compound & symmetry & system & functional & result \\
\hline
Ba3Pt2Ag4 & #12 & - & DFT (r2SCAN) & interband ε2 (0.5 eV) 32; interband ε2 (0.75 eV) 12; interband ε2 (1 eV) 12; interband ε2 (1.25 eV) 16; interband ε2 (1.5 eV) 15; interband ε2 (2 eV) 11 \\
YbAgO2 & #166 & - & DFT (r2SCAN) & mean phonon frequency (Ag) 102 cm-1; mean phonon frequency (Yb) 133 cm-1; mean phonon frequency (O) 422 cm-1 \\
Sr3TiO5 & #140 & - & DFT (r2SCAN) & calculated band gap 3.47 eV \\
Ta2O5 & #63 & calculated at 600 K & DFT (r2SCAN) & frequency below which heat is carried (50%) 60 cm-1; frequency below which heat is carried (90%) 350 cm-1 \\